Simulation summary

CdBe3Te4 (space group P-43m) by WC → unit cell volume (Z = 1) 199.3 Å³
MgCu2-type Mo2Hf by PBE → unit cell volume (Z = 8) 434.9 Å³
AlAg2Pd3 (space group Cmmm) by r2SCAN → unit cell volume (24 atoms) 369.6 Å³, volume per atom 15.40 Å³
NaH (space group Fm-3m) by PBEsol → unit cell volume (8 atoms) 110.0 Å³, volume per atom 13.75 Å³